[DD-RSH-CAM] ScVO2(SeO3)2 [P21/c], V on Sc's site (remark: further charges may be stable): transition level above valence band (+1/0) = 1.82 eV, transition level below conduction band (+1/0) = 3.93 eV, transition level above valence band (0/-1) = 2.68 eV, transition level below conduction band (0/-1) = 3.07 eV
[r2SCAN+rVV10 with HSE06 band edges] orthorhombic Sr2ZnP2 [Ibam, orthorhombic], C_P center: transition level above valence band (+2/0) = 0.08 eV, transition level below conduction band (+2/0) = 1.32 eV, transition level above valence band (0/-1) = 0.80 eV, transition level below conduction band (0/-1) = 0.60 eV